First-principles data

With LAK, we obtain for trigonal Al2 C2 Sn1 in P$\bar{3}$m1 a volume of the conventional unit cell (Z = 1) of 70.67 Å³.

With DFT (LDA), we obtain for hexagonal Mo1 P2 Ti1 in P6$_3$/mmc a unit cell volume (Z = 2) of 113.3 Å³.

Calculations on β-LiPb in Pm-3m with PET-MAD-S 1.6 (machine-learned potential) yield a conventional cell volume (Z = 1) of 44.56 Å³.

Calculations on orthorhombic Be1 I4 Na2 in Pnma with r2SCAN+rVV10 yield a unit cell volume of 968.8 Å³ and a number of formula units Z of 4.

Calculations on CsPbI2Br in Pnma with revPBE+D3 yield a cell volume V of 910.0 Å³ and a number of atoms in the cell of 20.

Calculations on hexagonal Ba1 O3 Zr1 in P6$_3$/mmc with MACE-MPA-0 (machine-learned potential) yield a volume of the unit cell of 481.3 Å³ and a number of atoms in the cell of 30.

With r2SCAN+rVV10+SOC, we obtain for Sn2ZnSSe2 in P3m1 a unit cell volume of 362.5 Å³, a number of atoms in the cell of 12 and a volume per atom of 30.21 Å³.

With hybrid DFT (HSE06), we obtain for monoclinic Cu1 Ir2 Zn1 in C2/m a cell volume (8 atoms) of 108.1 Å³.

With BKS (force field), we obtain for beta-tridymite SiO$_2$ in P6$_3$/mmc a cell volume V (12 atoms) of 203.2 Å³.

With DFT-PBEsol, we obtain for monoclinic Hf1 Mg3 Mn2 N6 in C2/m (remark: not the ground state) a unit cell volume of 232.4 Å³ and a number of atoms in the cell of 24.

With DFT (r2SCAN), we obtain for monoclinic Nb1 O4 Ta1 in C2/m a unit-cell volume of 325.2 Å³ and a number of atoms in the cell of 24.

With DFT (r2SCAN), we obtain for trigonal Al1 C1 Nb1 Ti1 in P$\bar{3}$m1 a cell volume (8 atoms) of 113.8 Å³.

Calculations on tetragonal La2 Nb1 O5 in I4/m with DFT (r2SCAN) yield a unit cell volume of 499.8 Å³ and a number of atoms in the cell of 32.

With DFT (r2SCAN), we obtain for hexagonal Ge2 Ni3 Pd3 Si1 in P$\bar{6}$2m a cell volume of 117.4 Å³ and a number of formula units Z of 1.

With DFT (r2SCAN), we obtain for Fe5Ge3 in Im-3m (remark: doubtful) a conventional cell volume (16 atoms) of 197.3 Å³ and a volume per atom of 12.33 Å³.

Calculations on orthorhombic Al1 N4 Sc3 in Pmmn with DFT-PBEsol yield a cell volume V of 167.5 Å³ and a number of atoms in the cell of 16.

Calculations on cubic Ge1 In1 Mg1 in F$\bar{4}$3m with DFT-PBEsol yield a unit cell volume of 285.1 Å³ and a number of atoms in the cell of 12.

With TM, we obtain for tetragonal Al1 Cu1 Zn2 in I$\bar{4}$m2 a cell volume of 107.3 Å³ and a number of formula units Z of 2.

Calculations on In3PAsSb in P3m1 with MACE-MPA-0 (machine-learned potential) yield a volume of the unit cell of 184.2 Å³, a number of formula units Z of 1 and a volume per atom of 30.70 Å³.

Calculations on monoclinic Ge1 N8 Si5 in Pm with MACE-MPA-0 (machine-learned potential) yield a unit-cell volume of 152.7 Å³, a number of atoms in the cell of 14 and a volume per atom of 10.90 Å³.

Calculations on rhombohedral In1 S1 Sb1 Te2 in R3m with PBE+D3(BJ) yield a unit cell volume (hexagonal axes) of 423.2 Å³ and a number of formula units Z of 3.

Calculations on rhombohedral F6 Hf1 Mn1 in R$\bar{3}$ with hybrid DFT (HSE06) yield a unit cell volume (hexagonal axes, Z = 3) of 420.1 Å³.

Calculations on PuPt2Si2 in P4/nmm with DFT-PBEsol (remark: not the ground state) yield a unit-cell volume of 170.8 Å³ and a number of formula units Z of 2.

With hybrid DFT (HSE06), we obtain for cubic Cd1 In1 Li2 in F$\bar{4}$3m a unit cell volume of 307.0 Å³ and a number of formula units Z of 4.

Calculations on rhombohedral As1 Se3 Tl3 in R3m with DFT (r2SCAN) yield a cell volume V (hexagonal axes) of 632.5 Å³ and a number of atoms in the cell of 21.

With r2SCAN+rVV10, we obtain for orthorhombic Na2 Pd1 Se2 in Immm a cell volume of 218.2 Å³ and a number of formula units Z of 2.

Calculations on CaAlGeH in P3m1 with SevenNet-l3i5 (machine-learned potential) yield a conventional cell volume (4 atoms) of 72.28 Å³.

Calculations on AgAu in Pmma with hybrid DFT (HSE06) yield a cell volume of 70.42 Å³ and a number of atoms in the cell of 4.

With PET-OMAD-S (machine-learned potential), we obtain for Cd6Se5Te in R3 a unit cell volume (hexagonal axes, Z = 3) of 1047 Å³.

Calculations on ScNb2B6 in P6/mmm with DFT (LDA) yield a unit cell volume (9 atoms) of 80.76 Å³.

With DFT (r2SCAN), we obtain for CaYAl4 in F-43m a unit-cell volume of 494.6 Å³ and a number of formula units Z of 4.

Calculations on Ba2CaB2N4 in P21/c with r2SCAN+rVV10 yield a unit cell volume of 906.1 Å³ and a number of atoms in the cell of 54.